## SrCaAuSb [F-43m]
r2SCAN+rVV10 results
heat capacity Cv at 50 K: 57.2 J/(mol K)
heat capacity Cv at 100 K: 83.6 J/(mol K)
heat capacity Cv at 200 K: 95.2 J/(mol K)
heat capacity Cv at 298 K: 97.6 J/(mol K)
heat capacity Cv at 600 K: 99.2 J/(mol K)
heat capacity Cv at 1000 K: 99.6 J/(mol K)